cubic ScPtAs (space group F-43m); r2SCAN; formation energy per atom -1.25 eV atom⁻¹
tetragonal Ca2BeSi2O7 (space group P-42_1m), (100) surface plane, CaO-terminated, with SiO beneath, from the bulk band edges; r2SCAN; surface electron affinity χ -0.95 eV
triclinic CuMnO2 (space group P-1); PBEsol+DMFT; long-time d-shell moment in the paramagnet (maximum over sites) 3.912 Bohr magnetons; maximum instantaneous local moment of a d shell 3.987 Bohr magnetons
Pbam Ru5Si3(110) on Fm-3m PbTe(110); r²SCAN+rVV10; shortest film–substrate distance 2.59 angstrom
cubic ordered Ga0.25Al0.75As (space group P-43m), Mg dopant on a Ga site; r²SCAN with HSE06 band edges; (−1/0) acceptor level above the valence band 0.07 eV; (−1/0) acceptor level below the conduction band 1.82 eV
La5Si3N9 (space group Cmce), (111) surface, ending in N over N (out of SiN), Si, half a plane of N, Si (out of SiN), LaN, N, N and La; r2SCAN; position of filled surface states above the valence band edge 0.47 eV; empty surface state depth below EC 0.57 eV; average surface stress (fxx + fyy)/2 (positive in tension) 0.0 N/m
Ni (111)/antifluorite-type Na2O (110) stack; r²SCAN+rVV10 (remark: this method failed a lab check: a work of adhesion's change between two substrates); ideal work of separation (W_sep) 1.23 J/m2; interfacial work of adhesion (bounded above by 2γ of the metal) 1.23 J/m2; Young contact angle θY 120 degrees
Sr2Ca2Bi2O (space group I4/mmm); r²SCAN shifted to the HSE06 gap+SOC; calculated absorption onset relative to the band gap 0.18 eV; photon energy at which the direct absorption coefficient reaches 10 μm⁻¹ 1.93 eV; 589 nm absorption coefficient due to k-conserving transitions 13 per μm; photovoltaic efficiency limit of a 0.5 μm film from direct optical transitions 22.8 %
antifluorite Rb2S (space group Fm-3m); r²SCAN+rVV10; shear modulus μ 7.5 GPa; Young's modulus 19.9 GPa; Poisson ratio (ν) 0.32; density 2.95 g/cc; bulk modulus B 18.7 GPa; AU 0.06 [experiment: density 2.91 g/cm³ (cubic, 298 K)]
wurtzite ZnSe, p-type conduction; PBEsol on HSE06 bands+SOC; conductivity effective mass along a at 300 K 0.69 m_e; c-axis conductivity mass at 300 K 1.2 m_e
cubic C (100) with a tetragonal YSi2 (001) overlayer; r²SCAN+rVV10; shortest film–substrate distance 1.90 angstrom
cubic Gd2Zr2O7 (space group Fd-3m); r2SCAN; lattice vibrational free energy at 50 K 59 meV per atom; lattice vibrational free energy at 100 K 56 meV per atom; lattice vibrational free energy at 200 K 44 meV per atom; lattice vibrational free energy at 298 K 25 meV per atom; lattice vibrational free energy at 600 K -74 meV per atom; lattice vibrational free energy at 1000 K -260 meV per atom
trigonal KRhSe2 (space group P-3m1); PBEsol+DMFT; long-time d-shell moment in the paramagnet (maximum over sites) 0.000 Bohr magnetons; maximum instantaneous local moment of a d shell 1.166 Bohr magnetons
orthorhombic CaBiGaB2O7 (space group Cmm2), p-type conduction; HSE06+SOC; (PF/τ)_max (300 K) 7.1 ×10¹⁰ W/(m K² s); (PF/τ)_max (600 K) 11 ×10¹⁰ W/(m K² s); (PF/τ)_max (900 K) 12 ×10¹⁰ W/(m K² s)
monoclinic Pd3Cu2In2 (space group C2/m); r2SCAN; In 5p orbital occupancy per atom 2.2; occupied In 5p band center relative to the Fermi level -3.72 eV
hexagonal ordered Hf2In0.5Al0.5N (space group P-6m2); r2SCAN; Vzz at the In nucleus -21.6 ×10²¹ V/m²; η of the EFG at In 0.00; magnitude of the In quadrupole coupling constant 403 MHz; maximum indium nuclear quadrupole resonance (NQR) frequency 67.2 MHz; Vzz at the Al nucleus -4.54 ×10²¹ V/m²; η of the EFG at Al 0.00
hexagonal TmPdSn (space group P-62m); r2SCAN; Tm 5d orbital occupancy per atom 2.1; occupied Tm 5d band center relative to the Fermi level -2.55 eV; Pd 4d orbital occupancy per atom 9.3; occupied Pd 4d band center relative to the Fermi level -3.64 eV; Sn 5s orbital occupancy per atom 1.3; occupied Sn 5s band center relative to the Fermi level -7.87 eV
ZnPb4Se2Te3 (space group I-4m2); r2SCAN; average electron effective mass 0.66 m_e
rhombohedral NdIr3 (space group R-3m); r2SCAN; formation energy per atom -0.58 eV atom⁻¹
tetragonal YTaGe (space group P4/nmm); r2SCAN; cell volume per atom 21.1 A^3/atom
monoclinic ordered Hf0.75Ti0.25O2 (space group C2/m), in the Hf3ZrO8 lattice; DD-RSH-CAM+SOC; calculated band-gap energy 5.32 eV
monoclinic Be4Si3CN8 (space group C2), -3.6% uniaxial strain parallel to [001]; HSE06; calculated band-gap energy 4.98 eV
LiTlMgBr4 (space group P21/m); r²SCAN+rVV10; ΔE_hull 85 meV per atom; cohesive energy 3.10 eV atom⁻¹; density 4.49 g/cc; ΔHf (incl. SOC) -1.399 eV atom⁻¹
CuInGa4Se8 (space group P-42m), (103) surface, ending in half a plane of CuIn over 2 Se, from the bulk band edges; r²SCAN+rVV10; valence band maximum below the vacuum level 5.26 eV